First-principles data

We ran r2SCAN on BaZnGa$_{3}$ (#119) and found that its Ba 5p orbital occupancy per atom is 5.9, its band center ε_5p − E$_{F}$ of occupied Ba states is -13.39 eV, its Zn 3d orbital occupancy per atom is 10, its band center ε_3d − E$_{F}$ of occupied Zn states is -7.35 eV, its Ga 4s orbital occupancy per atom is 1.2 and its band center ε_4s − E$_{F}$ of occupied Ga states is -6.32 eV.
We ran B3LYP on CsCeCdSe3 (Cmcm) (remark: in its own antiferromagnetic order) and found that its total magnetic moment per atom is 0.00 μB/atom.
When tantalum-site antimony (Sb$_{Ta}$) in TaRe$_{3}$S$_{4}$Te$_{4}$ (#160) (1 out of 4) is calculated with PET-OMAD-S (machine-learned potential), the energy of substitution is 3.08 eV.
We ran HSE06+SOC on mobile holes (h⁺) in CuBSeS (#9) and found that its peak τ-scaled power factor σS²/τ at 300 K under the constraint abs(S) ≥ 100 μV K⁻¹ is 4.7 ×10¹⁰ W/(m K² s) and its peak τ-scaled power factor σS²/τ at 600 K under the constraint abs(S) ≥ 100 μV K⁻¹ is 21 ×10¹⁰ W/(m K² s).
We ran r²SCAN with HSE06 band edges on a vacant hafnium site (Va$_{Hf}$) in ferroelectric orthorhombic HfO$_{2}$ (optimal growth conditions for forming the defect) and found that its formation energy ΔE$_{f}$ with the Fermi level at the center of the bandgap is 1.60 eV.
We ran r²SCAN+rVV10 on α-Tl$_{2}$Te$_{2}$O$_{5}$ and found that its distance to the convex hull is 0.0 meV per atom, its cohesive energy E$_{c}$ is 3.74 eV/atom, its ρ is 7.67 g/cc and its energy of formation including the spin-orbit interaction is -1.027 eV/atom.
We ran r2SCAN on Y2Co2SnGeC (Cm) and found that its zz component of the C electric-field-gradient tensor in its principal axis system is -3.05 ×10²¹ V/m² and its η of the EFG at C is 0.36.
When InBN$_{2}$ (#115) is calculated with PBEsol, the frequency of the lowest Γ-point optical mode (negative values denote imaginary frequencies) is 243.9 cm-1, the κ$_{l}$,avg (300 K) is 38.08 W m⁻¹ K⁻¹, the lattice contribution to the thermal conductivity normal to the c axis at 300 K is 41.39 W m⁻¹ K⁻¹ and the mean κ$_{lat}$ of the monoisotopic crystal at T = 300 K is 38.41 W m⁻¹ K⁻¹.
We ran r²SCAN+rVV10 on CoAu$_{2}$(CN)$_{8}$·8H$_{2}$O (#2) and found that its distance to the convex hull is 293 meV per atom, its cohesive energy E$_{c}$ is 4.38 eV/atom, its ρ is 2.65 g/cc and its energy of formation including the spin-orbit interaction is -0.361 eV/atom.
When zirconium-site vanadium in Zr$_{3}$N$_{4}$ (#62) (Wyckoff position 4c at (0.07, 0.25, 0.12)) is calculated with r²SCAN with HSE06 band edges, the (+/0) thermodynamic transition level above the valence band edge is 1.42 eV, the (+/0) thermodynamic transition level below the conduction band edge is 0.57 eV and the (0/-) thermodynamic transition level above the valence band edge is 1.67 eV.
We ran r2SCAN on amorphous Zr69Hf25La6 oxynitride with 21% N (remark: a learned potential made the glass) and found that its static relative permittivity ε$_{r}$ is 23.441.
We ran r2SCAN on K3DySi2O7 (P63/mcm) and found that its d$_{NN}$(Si–O) is 1.62 angstrom, its d$_{NN}$(Dy–O) is 2.24 angstrom and its d$_{NN}$(K–O) is 2.75 angstrom.
We ran r2SCAN on K3NpMo2O10 (P-1) and found that its shear elastic modulus is 15.2 GPa, its E is 39.1 GPa, its Poisson's ratio ν is 0.29, its ρ is 4.15 g/cc, its bulk modulus of elasticity is 29.5 GPa and its elastic anisotropy index Aᵁ is 1.3.
When C$_{16}$H$_{14}$Br$_{2}$S$_{2}$ (#1) is calculated with r²SCAN+rVV10, the mean C Bader volume is 9.6 Å³, the mean H Bader volume is 6.5 Å³, the mean S Bader volume is 26.4 Å³ and the mean Br Bader volume is 34.6 Å³.
We ran r2SCAN on ZnBi$_{2}$TiO$_{6}$ (#146) and found that its frequency of the lowest Γ-point optical mode (negative values denote imaginary frequencies) is 82.33 cm-1, its one-third of the trace of the high-frequency dielectric tensor is 6.044, its directionally averaged long-wavelength refractive index is 2.458 and its birefringence (n$_{e}$ − n$_{o}$) is -0.143.
We ran r²SCAN+SOC on conduction-band electrons in ordered Hg$_{0.25}$Cd$_{0.75}$Se (#215) (remark: The undoped crystal's own electrons and holes change the coefficient by 10 μV/K or more up to 10¹⁸ per cm³ at 900 K, and the second set's often at heavier doping and lower temperature too. Those values hang on the gap, and on giving electrons and holes the same relaxation time. r2SCAN usually makes a gap too narrow. HSE06 gives these bands a gap of 0.94 eV) and found that its S at carrier concentration 1e+18 cm⁻³ and T = 600 K is -245 μV K⁻¹ and its S at carrier concentration 1e+19 cm⁻³ and T = 600 K is -99 μV K⁻¹.
When NbRuMo$_{2}$ (#216) is calculated with r2SCAN, the ρ is 10.23 g/cc, the average nearest-neighbor distance is 2.730 angstrom, the a is 6.304 angstrom and the ⟨d⟩ from the Ru site to its 8 NNs is 2.730 angstrom.
We ran r²SCAN+U on Mn$_{5}$VO$_{8}$ (#12) and found that its distance to the convex hull is 0.0 meV per atom and its ρ is 4.65 g/cc.
When IrPt on a-HfO$_{2}$ is calculated with r2SCAN (remark: a learned potential made the glass), the Φ$_{m}$ of the separated electrode is 5.275 eV and the unrelaxed W$_{sep}$ is 1.599 J/m^2.
We ran PBE0 on the tin–lithium complex (Sn$_{Ga}$–Li$_{Zn}$) in InGaZnO$_{4}$ (#10) (alloy in an ordered configuration) and found that its binding energy (positive means attraction) for Li$_{Zn}^{+}$ + Sn$_{Ga}^{+}$ -> (Li$_{Zn}$-Sn$_{Ga}$)$^{2+}$ is -0.09 eV, its binding energy (positive means attraction) for Li$_{Zn}^{0}$ + Sn$_{Ga}^{+}$ -> (Li$_{Zn}$-Sn$_{Ga}$)$^{+}$ is 0.08 eV and its binding energy (positive means attraction) for Li$_{Zn}^{-}$ + Sn$_{Ga}^{+}$ -> (Li$_{Zn}$-Sn$_{Ga}$)$^{0}$ is 0.49 eV.
When CsLaS$_{2}$ (#166) is calculated with PET-OMat-S (machine-learned potential), the average volume per atom is 33.1 Å^3/atom.
When Si(111) with a ZrB$_{2}$ overlayer is calculated with r²SCAN with HSE06 band edges (remark: this method failed its lab check), the E$_{c}$ − E$_{F}$ at the interface is 0.28 eV and the E$_{F}$ − E$_{v}$ at the interface is 0.84 eV.
We ran BEEF-vdW on the (100) surface of Sr4PbSe5 (I4/m) (19.6 Å film) and found that its surface ionisation energy is 4.60 eV.
When Zr$_{6}$Si$_{2}$Al (#189) is calculated with PBEsol, the arithmetic mean of the Voigt and Reuss shear moduli is 53.27 GPa, the E$_{Hill}$ is 139.4 GPa, the stiffness matrix element C11 is 190.0 GPa, the stiffness matrix element C12 is 87.78 GPa, the stiffness matrix element C13 is 94.82 GPa and the stiffness matrix element C33 is 158.0 GPa.